Crystal, Space group, Case, Theory, Remark, net spin magnetisation per cell [Bohr magnetons], Largest local magnetic moment (spin contribution) [Bohr magnetons]
In3GaAl4P8, "Pm, No. 6", "neutral phosphorus vacancy defect (site 2 of 8), calculated in a cell of 32 atoms", r²SCAN, "doubtful: the moment doesn't fit the electron count, so bands are partly filled on this k-mesh", 0.780, 0.100